crystal & space group & theory & remark & result \\
\hline
Ge2N2O & Cmc2_1 & GGA-PBE & - & unit cell volume 287.7 Å³; number of atoms in the cell 20; volume per atom 14.38 Å³ \\
ScAl3N4 & Pm-3m & PET-OMAD-S (machine-learned potential) & - & unit cell volume 73.40 Å³; number of formula units Z 1 \\
Ruddlesden-Popper Ba2ZrO4 & I4/mmm & LDA & - & volume of the unit cell (Z = 2) 227.7 Å³ \\
BaCaCr2O6 & P4/mmm & GGA-PBEsol & not the ground state & conventional cell volume 110.5 Å³; number of formula units Z 1; volume per atom 11.05 Å³ \\
Sr2B & P2/m & r²SCAN & - & unit cell volume 2036 Å³; number of atoms in the cell 54; volume per atom 37.71 Å³ \\
Li2AgLuCl6 & C2 & r²SCAN & - & cell volume V (Z = 2) 457.2 Å³; volume per atom 22.86 Å³ \\
LaZn2GeC & Cmcm & AM05 & - & unit cell volume 341.7 Å³; number of atoms in the cell 20 \\
W2Tc5Ge2 & Cmcm & r²SCAN & - & cell volume (36 atoms) 524.9 Å³; volume per atom 14.58 Å³ \\
ordered Sn0.5Ge0.5SeS & P2/m & LDA & - & volume of the unit cell (6 atoms) 132.6 Å³ \\
FePt6Ag & P4/mmm & SevenNet-l3i5 (machine-learned potential) & - & cell volume V (Z = 1) 123.0 Å³ \\
CaNi5 & P6/mmm & r²SCAN & - & conventional cell volume (6 atoms) 80.34 Å³ \\
K2NiF4-type Sr2HfO4 & - & r²SCAN & - & unit cell volume (Z = 2) 213.2 Å³; volume per atom 15.23 Å³ \\
InPF6 & R-3 & HSE & - & cell volume V (hexagonal axes) 374.1 Å³; number of atoms in the cell 24 \\
ordered ZnS0.75Te0.25 & R3m & LDA+U & - & cell volume (hexagonal axes) 475.4 Å³; number of atoms in the cell 24; volume per atom 19.81 Å³ \\
BaMnPAs & I4/mmm & SevenNet-0 (machine-learned potential) & - & conventional cell volume 360.6 Å³; number of atoms in the cell 16 \\
CuTiF4 & P2_1/c & r²SCAN+rVV10 & - & volume of the conventional unit cell 148.3 Å³; number of formula units Z 2; volume per atom 12.36 Å³ \\
Ti3Co2Cu & P4/mmm & HSE & - & unit cell volume (6 atoms) 79.44 Å³ \\
KHSO4 & P1 & r²SCAN & - & unit-cell volume 95.83 Å³; number of formula units Z 1 \\
FeCo2Be & P4/mmm & r²SCAN & - & cell volume V (Z = 1) 40.68 Å³ \\
KLiPuBr6 & P-31c & r²SCAN+rVV10 & - & volume of the conventional unit cell 600.7 Å³; number of atoms in the cell 18 \\
Mo2WPt6Cu2Ni & Amm2 & GGA-PBEsol & - & volume of the unit cell (24 atoms) 336.6 Å³; volume per atom 14.03 Å³ \\
ZnBe4SSe4 & I-4m2 & HSE & - & unit cell volume 351.7 Å³; number of formula units Z 2; volume per atom 17.59 Å³ \\
Bi2ThO4Se & P4/mmm & r²SCAN & - & unit cell volume (8 atoms) 138.6 Å³ \\
Ta4VC4 & I4/m & MACE-MPA-0 (machine-learned potential) & - & unit cell volume (18 atoms) 212.4 Å³ \\